Calculations on ordered Sn0.5Si0.5 (space group No. 216) with PET-MAD-S 1.6 (machine-learned potential) yield a ΔE_mix vs. Fd-3m Si and Fd-3m Sn of 161.8 meV atom⁻¹.

With HSE06, we obtain for Eu2Cu2In (space group No. 71) a net spin moment of 2.89 μB per atom.

With HSE06, we obtain for Mn2Ga2S5 (space group P-3m1) (remark: not the ground state) a net spin moment of 1.11 μB per atom.

Calculations on Gd2Ni2O7 (space group Fd-3m) (gap: HSE06, wavelength: 589, thickness: 500) with an independent-particle absorption spectrum (r2SCAN, shifted to HSE06's gap) yield a calculated energy of the absorption threshold above the fundamental gap of 0.07 eV, an index of refraction at 589 nm of 4.25 and a 589 nm birefringence of 0.021.

With r2SCAN+rVV10, we obtain for Ca3Ag4Bi4 (space group No. 71) an average interband contribution to Im(ε) in the 800–2500 nm range of 10.

With r2SCAN+D3(BJ), we obtain for K3Ag3As2 (space group No. 166) (remark: without LO-TO splitting) a highest-frequency Γ mode without LO–TO splitting of 244 cm⁻¹.

With linear response in r2SCAN, we obtain for Ti3SiN2 (space group No. 194) a dimensionless e-ph coupling constant of 0.52.

With r²SCAN, we obtain for LaPdAuSn2 (space group No. 11) an absolute value of the nuclear quadrupole coupling constant of palladium of 16.9 MHz and a highest Pd NQR frequency of 4.76 MHz.

With r²SCAN, we obtain for SrRuSn3 (space group No. 107) a plasma frequency of 3.63 eV, an rms electron group velocity at EF of 4.04 ×10⁵ m/s, a figure of merit ρ0λ of 16.7 ×10⁻¹⁶ Ω m², a smallest principal plasma frequency of 3.53 eV, a maximum Drude plasma frequency of 3.83 eV and a ρλ product along the best axis of 16.2 ×10⁻¹⁶ Ω m².

With r²SCAN, we obtain for VMo15 (space group Cmmm) an elastic modulus c44 of 163 GPa, an elastic modulus c55 of 102 GPa and an elastic modulus c66 of 101 GPa.

Calculations on Tl3UNp2S6 (space group C2/m) with r2SCAN+rVV10 yield a calculated band-gap energy of 0.44 eV.

Calculations on C30H30N8O6 (space group No. 2) with r2SCAN+rVV10 yield a mean atoms-in-molecules (AIM) basin volume for C of 9.2 Å³, a mean atoms-in-molecules (AIM) basin volume for H of 5.8 Å³, a mean atoms-in-molecules (AIM) basin volume for O of 18.0 Å³ and a mean atoms-in-molecules (AIM) basin volume for N of 14.5 Å³.

Calculations on non-crystalline Co84B8P8 with r²SCAN (remark: a learned potential made the glass) yield a material density of 8.361 g cm⁻³, a mean coordination number of 12.2, an average nearest-neighbor bond length of 2.453 Å and a formation energy per atom of 0.009 eV atom⁻¹.

Calculations on Ba3Ir2Zn7 (space group No. 139) with r²SCAN yield an Ir–Zn nearest-neighbor distance of 2.39 Å and a Ba–Zn nearest-neighbor distance of 3.43 Å.

Calculations on RbNaZn2P2 (space group No. 164) with r2SCAN+D4 yield a calculated direct gap Eg,dir of 1.332 eV.

With HSE06, we obtain for NiMn(SeO4)2 (space group No. 164) a largest magnitude of the magnetisation integrated over one Mn-centred atomic sphere of 4.42 μB and a largest magnitude of the magnetisation integrated over one Ni-centred atomic sphere of 1.74 μB.

Calculations on In2AlAs3 (space group I-4m2) with Meep, on r2SCAN+rVV10 with the gap of HSE06 yield a wire-grid polarisation extinction ratio for 193 nm light of 19.3 dB and a transmission of the wire grid at 193 nm of 35 %.

With SCAN, we obtain for VRu3 (space group No. 221) a calculated band-gap energy of 0.00 eV.

With r2SCAN+rVV10, we obtain for C32H32N6O2 (space group P-1) an EFG tensor eigenvalue Vzz for O of 15.1 ×10²¹ V/m², an EFG asymmetry (O) of 0.59, an absolute value of the nuclear quadrupole coupling constant of oxygen of 9.33 MHz and a highest O NQR frequency of 2.64 MHz.

Calculations on olivine-type Ca2SiS4 (at 300 K) with r²SCAN yield a cubic anharmonicity of the forces at classical thermal amplitudes as a percentage of the harmonic term of 18, a four-phonon percentage of the total scattering rate of heat-carrying phonons of 7 and a 100 × κC/(κP + κC) of 8.

Calculations on Pd20Te7(01-12) grown on MgB7(010) with r2SCAN+rVV10 yield a shortest nearest-neighbour distance across the interface of 2.07 Å and a potential step due to the interface dipole of 0.880 eV.

With r2SCAN+U, we obtain for BiNi2BP2O10 (space group No. 11) a site-averaged Ni spin moment (incl. induced contributions) of 2 μB.

Calculations on La4PCl5 (space group No. 12) with r2SCAN+rVV10 yield an EFG tensor eigenvalue Vzz for P of 0.80 ×10²¹ V/m² and an EFG asymmetry (P) of 0.51.

With r²SCAN, we obtain for Mn3AlC (111) (space group No. 221) (C-terminated, with Mn3Al beneath) a work function of 5.06 eV.